DFT-r2SCAN predicts that a S_O-Ag_Zn pair in B4 ZnO has a transition level ε(3+/0) measured from the VBM of -0.29 eV and a transition level ε(0/-) measured from the VBM of 0.81 eV.
DFT-HSE06 predicts that p-type conduction in hexagonal SmCuSn [P6₃mc] has a S at carrier concentration 1e+18 cm⁻³ and T = 900 K of -27 uV/K, a S at carrier concentration 1e+19 cm⁻³ and T = 900 K of -27 uV/K, a S at carrier concentration 1e+20 cm⁻³ and T = 900 K of -24 uV/K and a S at carrier concentration 1e+21 cm⁻³ and T = 900 K of 15 uV/K.
r²SCAN+U+rVV10 gives rhombohedral Li₂PbMnI₆ [R3] a me* in the ab plane of 2.2 m_e and an effective electron mass in the c direction of 1.8 m_e.
r²SCAN+rVV10 predicts that the 2D heterostructure MgAl₂S₄/HfSeS has a binding energy Eb of 12.9 meV/Å², a separation between the two sheets of 3.44 angstrom and a potential step due to the interface dipole of -0.0703 eV.
PBEsol with Hubbard-I f levels predicts that CeMoO4Cl [Pc] (on the r2SCAN+U structure) (remark: probably, if the other bands' is wider than in PBEsol) has a calculated band gap Eg of 3.70 eV.
DFT-r2SCAN gives orthorhombic BaPt₂Sn [Pmmn] a stiffness matrix element C11 of 141 GPa, a stiffness matrix element C12 of 43.2 GPa, a stiffness matrix element C13 of 40.1 GPa, a stiffness matrix element C22 of 100 GPa, a stiffness matrix element C23 of 40.8 GPa and a stiffness matrix element C33 of 89.0 GPa.
DFT-r2SCAN gives triclinic TiV₃Mo₃ [P1̄] (remark: metallic, and in good metals electrons carry most of the heat) a Pugh ratio (K/G) of 3.12, a longitudinal sound velocity vL of 5.90 km s⁻¹, a transverse elastic wave velocity vt of 2.80 km s⁻¹, an average sound velocity of 3.15 km s⁻¹, a θD of 382 K and a theoretical minimum κL of 1.1 W/(m K).
DFT-r2SCAN predicts that h-YInO₃ has an αV/3 at 300 K of 6.8 ppm/K, a linear thermal expansivity α averaged over the range 300–1000 K of 8.0 ppm/K, a direction-averaged linear thermal expansivity at 300 K from a full quasi-harmonic calculation of 6.9 ppm/K, a mean Gruneisen coefficient γ(300 K) of 1.32, a thermal pressure coefficient at 300 K of 3.1 MPa/K and a zero-point volume expansion of 0.65 % of volume.
r²SCAN+rVV10 shifted to the HSE06 gap predicts that Li6CaI8 [Fm-3m] has a n(0) of 2.00, an ε_inf of 3.98, an index of refraction at 589 nm of 2.05, an Abbe value of 25, an absorption threshold for vertical transitions at α = 1 μm⁻¹ of 5.23 eV and a calculated absorption onset relative to the band gap of 0.06 eV.
DFT-r2SCAN predicts that orthorhombic ScNiRuIn [Pmmm] has an ε1 at 633 nm of -1.8 and an imaginary part of the dielectric constant at a wavelength of 633 nm of 19.
optPBE-vdW predicts that tetragonal Ta₃Ru [P4/mmm] (+1.5% biaxial strain in (001), no Poisson relaxation) has a DOS near EF (about ±0.2 eV) of 0.474 states/eV per atom, a Fermi-surface average of vF of 5.179 10⁵ m/s, a total energy per atom referenced to zero strain of 12.00 meV atom⁻¹ and a mean in-plane stress (negative in compression) of 7.318 GPa.
DFT-r2SCAN gives hexagonal AuIrO₂ [P6₃/mmc] a lowest optical-branch frequency at the BZ center (negative for an imaginary mode) of 34.08 1/cm.
PET-OMAD-S (machine-learned potential) gives rhombohedral MgO [R3m] a lowest optical-branch frequency at the BZ center (negative for an imaginary mode) of 114.6 1/cm.
DFT-r2SCAN gives recoil-free γ-ray resonance absorption by osmium-189 in trigonal AcNiOsO₆ [P312] an isomer shift δ at the Os site referred to the iridium-189 source of -1.69 mm/s.
DFT-r2SCAN gives cubic FeCo₇ [Fm3̄m] a formation energy per atom of -0.01 eV/atom.
DFT-r2SCAN predicts that monoclinic Na₂PbRh₂O₆ [C2/m] has an E_hull of 31 meV atom⁻¹, an E_coh per atom of 4.26 eV/atom, a theoretical density of 6.56 g/cm³ and a formation energy with SOC of -1.245 eV/atom.
r²SCAN with HSE06 band edges predicts that a Zr_Sc center in orthorhombic MgScGaO₄ [Imma] (under the most favorable growth conditions for the defect) (remark: further charges may be stable) has an E_f(q = +1, EF = E_VBM) of -2.92 eV and an E_f(q = 0, EF = E_VBM) of 1.42 eV.
DFT-r2SCAN predicts that PuO2(SO4) [P21/c] has a μ0M of 0.18 T.
DFT-r2SCAN predicts that a Ca_Ga-B_Ga pair in wurtzite GaN [P6₃mc] has a transition level ε(0/-) measured from the VBM of 0.54 eV.
r²SCAN+rVV10 predicts that trigonal TiHfSSe₃ [P3m1] has a lowest optical-branch frequency at the BZ center (negative for an imaginary mode) of 25.00 1/cm.
DFT-r2SCAN predicts that a C_N center in cubic Ca₈PN₄ [F4̄3m] (25% C-doped) has a unit cell dimension a of 10.67 angstrom, an average bond length at the dopant site (6 nearest neighbors) of 2.535 angstrom and an atomic volume change ΔΩ/Ω0 of 3.365 %.
DFT-PBEsol predicts that tetragonal Rh₂CoSb has an atomic volume of 14.2 A^3/atom.
r²SCAN+rVV10 with HSE06 band edges predicts that a Zn_Te center in tetragonal Zn₃BeTe₄ [I4̄2m] has a zero-phonon energy for hole capture at a centre of charge -1 of 1.46 eV, an E_rel (h⁺ capture at q = -1) of 0.28 eV, an average phonon energy for hole capture in charge state -1 of 26 meV, a Huang–Rhys factor (lower bound) for hole capture in the -1 charge state of 10.8, a classical nonradiative hole-trapping barrier (defect charge -1 before capture) of 1.26 eV and a PL peak position for radiative hole capture by the -1 charge state of 1.18 eV.
r²SCAN+rVV10 predicts that Imm2 Cu2SnTe3(010) on P-4m2 AlInP2(001) [zincblende (100)] (remark: this method failed a lab check: work of separation) has an interface separation energy of 0.463 J/m^2.
DFT-r2SCAN gives orthorhombic InGaPAs [Pmm2] a unit cell dimension a of 4.062 angstrom, a unit-cell parameter b of 4.088 angstrom, a lattice constant c of 5.823 angstrom, a theoretical density of 4.988 g/cm³ and an avg. NN distance rNN of 2.458 angstrom.
DFT-HSE06 gives cubic AgInSn [F4̄3m] a DOS near EF (about ±0.2 eV) of 0.341 states/eV per atom and a Fermi-surface average of vF of 13.51 10⁵ m/s.
PET-OMat-S (machine-learned potential) gives a neutral S interstitial in InGaS2 [I4/mcm] (32-atom cell, from the pure elements) an energy of formation of 1.38 eV.
DFT-r2SCAN predicts that Zn3Sb2 [P-421m] has a density of states at the Fermi energy of 0.048 per eV per atom.
DFT-PBEsol gives PdAgS4 [P2/c] a lowest optical-branch frequency at the BZ center (negative for an imaginary mode) of 50.83 1/cm.
r²SCAN + SOC predicts that orthorhombic CaCoNi [Imma] has an orbital magnetic moment of nickel with spins along c of 0.026 μ_B and an orbital magnetic moment of cobalt with spins along c of 0.079 μ_B.
r²SCAN+rVV10 shifted to the HSE06 gap predicts that triclinic AuGaBrCl₃ [P1] has an absorption threshold for vertical transitions at α = 1 μm⁻¹ of 4.72 eV, a calculated absorption onset relative to the band gap of 1.02 eV, an absorption threshold for vertical transitions at α = 10 μm⁻¹ of 5.53 eV, a direct absorption coefficient at 589 nm of 0.00 per μm and a maximum theoretical PV efficiency for a 0.5-micrometer-thick absorber (direct absorption only) of 0.0 %.
DFT-PBEsol gives tetragonal Au₄Ni₃ [I4/mmm] (remark: without LO-TO splitting) a top zone-centre optical mode of 243 1/cm.